Within PET-OMat-S (machine-learned potential), O$_{13}$Pb$_{4}$Sb$_{2}$Ti$_{2}$ in Imm2 is found to have a unit-cell volume (42 atoms) of 588.2 Å³ and a volume per atom of 14.00 Å³.
Within DFT (r2SCAN), Al5N2As3 in R3m is found to have a unit cell volume (hexagonal axes) of 521.7 Å³ and a number of atoms in the cell of 30.
alpha-cesium tin tribromide was studied in DFT (PBEsol), where its volume of the unit cell (Z = 1) equals 193.6 Å³ and its volume per atom equals 38.73 Å³.
Within BEEF-vdW, scacchite (manganese dichloride) is found to have a volume of the unit cell (hexagonal axes) of 224.5 Å³ and a number of formula units Z of 3.
Rh7Tl in Fm-3m was studied in WC, where its volume of the conventional unit cell (32 atoms) equals 466.9 Å³.
chalcopyrite zinc tin diphosphide in I-42d was studied in rev-vdW-DF2, where its unit cell volume (16 atoms) equals 365.9 Å³.
GeTiO4 in P63mc was studied in DFT (PBE), where its volume of the unit cell equals 277.6 Å³ and its number of atoms in the cell equals 12.
Within PET-OMAD-S (machine-learned potential), CdHgMg$_{2}$Se$_{4}$ in Pmm2 is found to have a unit-cell volume of 218.1 Å³ and a number of atoms in the cell of 8.
CoCu in P-6m2 was studied in SevenNet-l3i5 (machine-learned potential), where its unit cell volume (2 atoms) equals 22.85 Å³.
Ge3Si3N8 in Pm was studied in DFT (PBEsol), where its cell volume equals 159.5 Å³, its number of atoms in the cell equals 14 and its volume per atom equals 11.39 Å³.
Ti$_{4}$W in P2$_{1}$/m was studied in DFT (r2SCAN), where its conventional cell volume (10 atoms) equals 168.2 Å³.
Al$_{2}$MgPt$_{2}$Y in P-3m1 was studied in DFT-LDA, where its unit cell volume equals 104.6 Å³ and its number of atoms in the cell equals 6.